r2SCAN gives orthorhombic La₃Mg₃Al₈ (space group Immm, #71) a C11 of 130 GPa, a C12 of 52.9 GPa, a C13 of 27.5 GPa, a C22 of 90.7 GPa, a C23 of 45.8 GPa and a C33 of 101 GPa. r2SCAN predicts that monoclinic Y₃AuGa₃ (space group C2/m, #12) has a C44 of 63.2 GPa, a C55 of 48.9 GPa, a C66 of 49.9 GPa, a C15 of -0.3 GPa, a C25 of 8.2 GPa and a C35 of 4.7 GPa. r2SCAN predicts that orthorhombic La₅In₂Ge (space group Pbam, #55) has a C11 of 50.6 GPa, a C12 of 21.3 GPa, a C13 of 40.0 GPa, a C22 of 78.8 GPa, a C23 of 34.9 GPa and a C33 of 93.3 GPa. r²SCAN+rVV10 predicts that monoclinic Sr₂Cu (space group C2/m, #12) has a C11 of 33.8 GPa, a C12 of 9.9 GPa, a C13 of 10.6 GPa, a C22 of 43.6 GPa, a C23 of 11.6 GPa and a C33 of 18.8 GPa.